Calculated properties

DFT (PBEsol) predicts that orthorhombic Al₃As₄B (Amm2) has a highest Γ-point phonon frequency of the simulation cell of 537.4 cm^-1. rVV10 predicts that monoclinic Cl₂PoTe (C2/m) has a highest Γ-point phonon frequency of the simulation cell of 262.3 cm^-1 and a formation energy referenced to the C2/m phases of PoCl and TeCl of -6.748 meV/atom. r2SCAN meta-GGA gives AgAuAl2S4 (I-4) a highest Γ-point phonon frequency of the simulation cell of 443.3 cm^-1.